First-principles data

We ran HSE on monoclinic tin oxide SnO2 (C2/m, No. 12) and found that its cell volume V (Z = 8) is 334.3 Å³.
When hexagonal HP3Sr5 (P6_3/mcm, No. 193) is calculated with r²SCAN+rVV10, the cell volume V is 461.2 Å³ and the number of formula units Z is 2.